Q: What does DFT-r2SCAN give for Ce2AgS4 (Fdd2, #43)?
A: The Ag 4d orbital occupancy per atom is 9.7, the occupied Ag 4d band center relative to the Fermi level is -4.24 eV, the Ce 5d orbital occupancy per atom is 1.9, the Ce 4f orbital occupancy per atom is 1.1, the occupied Ce 4f band center relative to the Fermi level is -0.82 eV and the S 3p orbital occupancy per atom is 4.6.

Task: estimate the r2SCAN with spin–orbit coupling result for CaCdGe (P-62m, #189) (remark: The undoped crystal's own electrons and holes change the coefficient by 10 μV/K or more up to 10²⁰ per cm³ at 300 K, up to 10²⁰ at 600 K and up to 10²⁰ at 900 K, and the second set's often at heavier doping and lower temperature too. Those values, of which some even have their sign reversed, hang on the overlap, and on giving electrons and holes the same relaxation time. r2SCAN can close a real gap. HSE06 gives these bands no gap).
Answer: intrinsic σ/τ along the a axis at 300 K 12 ×10¹⁸ per Ω m s, intrinsic σ/τ along the a axis at 600 K 16 ×10¹⁸ per Ω m s, intrinsic σ/τ along the a axis at 900 K 22 ×10¹⁸ per Ω m s, c-axis electrical conductivity per relaxation time σ/τ of the undoped material at 300 K 25 ×10¹⁸ per Ω m s, c-axis electrical conductivity per relaxation time σ/τ of the undoped material at 600 K 29 ×10¹⁸ per Ω m s and c-axis electrical conductivity per relaxation time σ/τ of the undoped material at 900 K 35 ×10¹⁸ per Ω m s

Task: estimate the DFT-r2SCAN result for Ba2FeScAsO3 (P4/nmm, #129).
Answer: hull distance 0.0 meV per atom, E_coh 5.56 eV/atom and density ρ 5.71 g/cm³

Task: estimate the DFT-HSE06 result for N replacing S (NS) in tetragonal AgGaS2.
Answer: luminescence band width at 300 K for capture of an electron by the defect with charge 0 0.32 eV

Task: estimate the DFT-r2SCAN result for the F–vacancy complex (FO–VO) in α-Al2O3.
Answer: relative energy of the most stable configuration found at 3.79 Å separation (q = +3, closest pair set to zero) 0.32 eV, relative energy of the most stable configuration found at 3.96 Å separation (q = +3, closest pair set to zero) -0.12 eV and relative energy of the most stable configuration found at 4.34 Å separation (q = +3, closest pair set to zero) -0.01 eV

Task: estimate the DFT-r2SCAN result for LaCuGa2Al (I-4m2, #119).
Answer: reflectivity (450 nm) 52 %, reflectivity (550 nm) 56 %, reflectivity (633 nm) 52 % and reflectivity (650 nm) 53 %

Q: What does r2SCAN+rVV10 give for C4H10O6Zn (C2/c, #15)?
A: The hull distance is 71 meV per atom, the E_coh is 4.32 eV/atom and the density ρ is 1.90 g/cm³.

Q: What does DFT-r2SCAN give for O replacing N (ON) in Y2SnN (P63/mmc, #194) (1 in 8)?
A: The density of states within about 0.4 eV of the Fermi energy is 0.343 states/eV per atom.